Calculated properties

| Compound | Symmetry | Theory | Remark | Result |
|---|---|---|---|---|
| monoclinic Ba2GeTe3 | C2/c | r2SCAN+rVV10 | - | crystal density 5.22 g/cc |
| orthorhombic Lu2FeC4 | Ibam | r2SCAN+rVV10 | - | crystal density 9.04 g/cc; energy above the convex hull of competing phases -2 meV/atom; cohesive energy per atom 6.80 eV per atom; total density of states (TDOS) at EF 0.02 per eV per atom |
| rhombohedral Y2Fe2Co15 | R-3m | DFT (r2SCAN) | - | crystal density 8.08 g/cc; energy above the convex hull of competing phases 18 meV/atom; cohesive energy per atom 4.75 eV per atom; total density of states (TDOS) at EF 0.66 per eV per atom |
| a-Al–Sr–P–O (21.9 at.% Al, 15.3 at.% Sr, 4.1 at.% P and 58.6 at.% O) | - | r2SCAN+rVV10 | a learned potential made the glass | mass per unit volume 3.522 g/cc; elastic modulus 77.934 GPa; average number of nearest neighbors per cation 5.170; avg. bond length 2.169 angstrom; energy of formation -3.209 eV per atom |
| tetragonal V8Co | I4/mmm | DFT (r2SCAN) | - | crystal density 6.70 g/cc |
| hexagonal Ta4MnC3 | P63/mmc | DFT (r2SCAN) | - | crystal density 13.09 g/cc; energy above the convex hull of competing phases 78 meV/atom; cohesive energy per atom 7.79 eV per atom; total density of states (TDOS) at EF 0.32 per eV per atom |
| trigonal Sr2Bi2S5 | P-3m1 | DFT (r2SCAN) | - | crystal density 5.07 g/cc; energy above the convex hull of competing phases 53 meV/atom; cohesive energy per atom 3.84 eV per atom |
| cubic Ta5Co24 | I-43m | DFT (r2SCAN) | - | crystal density 11.21 g/cc; cohesive energy per atom 5.32 eV per atom; total density of states (TDOS) at EF 0.81 per eV per atom |
| cubic Ba8Sr8Ca8Mo7TeO48 | F-43m | DFT (r2SCAN) | - | crystal density 5.32 g/cc; energy above the convex hull of competing phases 35 meV/atom; cohesive energy per atom 5.67 eV per atom |
| trigonal Ir2Al2Si | P-3m1 | DFT (r2SCAN) | - | crystal density 10.32 g/cc; cohesive energy per atom 6.02 eV per atom; total density of states (TDOS) at EF 0.35 per eV per atom |
| amorphous Hf53Sc47 oxide | - | r2SCAN+rVV10 | a learned potential made the glass | mass per unit volume 7.028 g/cc; elastic modulus 148.950 GPa; average number of nearest neighbors per cation 6.157; avg. bond length 2.106 angstrom; energy of formation -3.767 eV per atom |
| cubic Ni20Zn3B6 | Fm-3m | DFT (r2SCAN) | - | crystal density 8.49 g/cc; energy above the convex hull of competing phases -13 meV/atom; cohesive energy per atom 4.91 eV per atom; total density of states (TDOS) at EF 0.46 per eV per atom |